First-principles data

PET-OMat-S (machine-learned potential) run on HfTiZnIn in P4mm, No. 99 finished: cell volume = 74.72 Å³, number of atoms in the cell = 4
rVV10 run on InAlTe3 in P21/m, No. 11 finished: cell volume (10 atoms) = 356.6 Å³